Computed values

Formula & Symmetry & Theory & Remark & Magnetic moment [μB/formula unit] \\
\hline
monoclinic Th$_7$As$_4$O$_8$ & P2/m, No. 10 & r²SCAN & - & 0.00 \\
tetragonal UAg$_2$Si$_2$ & P4/nmm, No. 129 & r²SCAN & another spin order may be lower & 2.78 \\
orthorhombic Mn$_4$Zn$_3$GaSi$_4$ & Amm2, No. 38 & GGA-PBEsol & another spin order may be lower & 7.40 \\
orthorhombic PbFeO(BO$_3$) & Pnma, No. 62 & PBE+U & in its own antiferromagnetic order & 0.00 \\
1T-TaSe2 & P-3m1 & vdW-DF-cx & - & 0.00 \\
tetragonal PrFeSi & P4/nmm, No. 129 & GGA-PBEsol & other calculations of this phase find no net moment & 1.85 \\
LiNi2FeO4 & I4/mmm & r2SCAN+rVV10 & - & 0.00 \\
Sn6SiO8 & P63mc & r²SCAN & - & 0.00 \\
tetragonal Pt$_6$ZnIn & P4/mmm, No. 123 & r²SCAN & - & 0.00 \\
triclinic Bi$_5$As$_{11}$O$_{23}$ & P1, No. 1 & r²SCAN & - & 0.00 \\
hexagonal PtO$_2$ & P6$_3$mc, No. 186 & HSE06+D3 & - & 0.00 \\
inverse spinel Mg$_2$SnO$_4$ & Imma, No. 74 & r²SCAN & - & 0.00 \\
orthorhombic LiAuIn$_2$ & Cmcm, No. 63 & r²SCAN & - & 0.00 \\
tetragonal Sc$_4$Co$_4$Ge$_7$ & I4/mmm, No. 139 & r²SCAN & - & 0.00 \\
C12H18Co3N4O18 & P-1 & r2SCAN+U+rVV10 & - & 3.00 \\
tetragonal LiAg$_7$Au$_8$F$_{32}$ & I422, No. 97 & PBE0 & - & 0.00 \\
orthorhombic NaNiSi$_2$O$_6$ & C222, No. 21 & r²SCAN & - & 0.00 \\
monoclinic MnSnN$_2$ & C2/m, No. 12 & GGA-PBE & - & 0.00 \\
rhombohedral AgBiTe$_3$ & R3m, No. 160 & GGA-PBEsol & - & 0.00 \\
cubic CrRu$_2$Ga & Fm-3m, No. 225 & TM & other calculations of this phase find no net moment & 1.22 \\
GdCuOSe & P4/nmm & r²SCAN & other calculations of this phase find no net moment & 7.00 \\
trigonal BaFeRuO$_6$ & P312, No. 149 & HSE & doubtful & 0.00 \\
trigonal Sc$_2$MnIr$_2$Sn & P-3m1, No. 164 & DFT-LDA & another spin order may be lower & 3.40 \\
CoPdNi2 & P3m1 & GGA-PBEsol & another spin order may be lower & 3.41 \\
triclinic Ag$_5$MnF$_8$ & P-1, No. 2 & PBE+U & another spin order may be lower & 4.00 \\
orthorhombic DyAlO$_3$ & Pnma, No. 62 & r2SCAN0 & 4f moments left out & 0.00 \\
Si3B4 & P1 & r²SCAN & - & 0.00 \\
cubic RbClO$_3$ & P2$_1$3, No. 198 & GGA-PBE & - & 0.00 \\
LiTc2Rh3 & Amm2 & r²SCAN & - & 0.00 \\
Co2Ge & P4/nmm & OFR2 & - & 2.05 \\
monoclinic Ta$_{35}$MoN$_{18}$ & Cm, No. 8 & r²SCAN & - & 0.00 \\
Cs2Ba2Sr2W2O11 & P1 & GGA-PBEsol & - & 0.00 \\